Calculated properties

Formula & Space group & System & Theory & Remark & Result & measured \\
\hline
monoclinic SrSnS2 (strontium tin sulfide) & Pm & - & vdW-DF-cx & - & mass per unit volume 4.35 g/cc; energy above the lowest-energy combination of other phases 10 meV per atom & - \\
CsAu & Pm-3m & -1% biaxial strain in the (001) plane & GGA-PBEsol & - & mass per unit volume 7.748 g/cc; average nearest-neighbor distance ⟨dNN⟩ 3.581 Å; minimum distance from Cs to its nearest neighbors 3.581 Å; longest Cs–X distance (X = first-shell neighbor) 3.581 Å; (001) out-of-plane strain 1.081 % & unstrained CsAu (CsCl type, Pm-3m): density = 7.065 g/cm³ \\
rhombohedral K3Ag3Sb2 (potassium silver antimonide) & R-3m & - & r2SCAN+rVV10 & - & mass per unit volume 4.72 g/cc; energy above the lowest-energy combination of other phases -15 meV per atom; cohesive energy Ec 2.63 eV per atom & - \\
triclinic Pb2B2O5 & P-1 & - & r²SCAN & without LO-TO splitting & ω_max(Γ) 1382 1/cm & - \\
tetragonal BeB2Te4 & I-4 & - & r2SCAN+rVV10 & - & lowest optical phonon frequency at Γ 98 1/cm; highest phonon frequency at Γ with the non-analytical term correction 567 1/cm & - \\
fluorite cadmium fluoride & - & under 2.5 GPa & PBE+SOC & - & orientationally averaged effective hole mass (harmonic average) 2.916 m0 & - \\
trigonal Li2BaHfSi2O8 & P-3 & - & HSE & - & computed band gap 6.7 eV & - \\
rhombohedral HgZrAs2O6 & R-3 & - & r²SCAN & - & mass per unit volume 4.07 g/cc; energy above the lowest-energy combination of other phases 127 meV per atom; cohesive energy Ec 4.68 eV per atom & - \\
monoclinic LiWO2N & Cc & - & r2SCAN+rVV10 & without LO-TO splitting & ω_max(Γ) 1067 1/cm & - \\
tetragonal ordered CdS0.5Se0.5 & P-4m2 & - & AM05 & - & electron effective mass m* 0.08 m0 & - \\
YFe2AsN & Cmcm & - & r²SCAN & - & energy gain of the FM state over the most stable alternative spin configuration -127 meV per magnetic atom & - \\
tetragonal hafnium oxide & - & - & GGA-PBE & doubtful & optical birefringence (extraordinary minus ordinary) -0.119 & - \\
monoclinic Sr2Ag(BO3)2 & C2/m & - & r²SCAN & - & largest site-resolved magnetic moment 0.32 μ_B; saturation magnetization 0.00 T; energy gain of the FM state over the most stable alternative spin configuration -31 meV per magnetic atom & - \\
cubic intermetallic PaNi5 & F-43m & - & r²SCAN & - & mass per unit volume 11.23 g/cc; cohesive energy Ec 5.28 eV per atom; electronic density of states at the Fermi level N(EF) 0.828 per eV per atom & - \\
hexagonal intermetallic CaPt5 & P6/mmm & - & GGA-PBEsol & - & mass per unit volume 15.76 g/cc; average nearest-neighbor distance ⟨dNN⟩ 2.730 Å; lattice parameter a 5.314 Å; lattice constant c 4.375 Å; average first-shell bond length around the Pt site 2.667 Å & a = 5.322, c = 4.368 Å (Cu5Ca type) \\
Ra2NdFeO5 & Ima2 & - & r2SCAN+U & - & atomic volume 17 A^3/atom & - \\
rhombohedral Ba8PdTe5O24 & R3m & - & r²SCAN & - & atomic volume 15 A^3/atom & - \\
tetragonal CaCuN (calcium copper nitride) & P4_2/mmc & - & r²SCAN & - & computed minimum direct energy gap 0.52 eV & - \\
monoclinic SbAsO4 & P2_1/c & - & r²SCAN & - & net magnetization 0.0 μB per atom & - \\
CrFe4 & C2/m & +1.2% uniaxial strain along [001] & MACE-MPA-0 (machine-learned potential) & - & strain energy 1.523 meV per atom; uniaxial stress (+ tensile, − compressive) 3.420 GPa & - \\
Ag3Sb & P-3m1 & - & GGA-PBEsol & doubtful & basal-plane resistivity due to electron-phonon scattering at 300 K 8.744 uOhm cm & Ag3Sb (phase not stated): resistivity = 108 μΩ cm \\
zinc-blende BP & F-43m & +1.6% uniaxial strain along [001] & GW (G₀W₀@PBE) & - & computed band gap 1.8 eV & unstrained BP (zinc blende, F-43m): band gap = 1.97 eV (single crystal, 298 K, indirect, electroluminescence) \\
MnP-type FeP & Pnma & (100) surface, 10.2 Å film & GGA-PBEsol & not the ground state & work function Φ 5.0 eV & - \\
orthorhombic intermetallic SrNi & Cmcm & - & r²SCAN & - & mass per unit volume 4.71 g/cc; cohesive energy Ec 3.18 eV per atom; electronic density of states at the Fermi level N(EF) 0.55 per eV per atom & - \\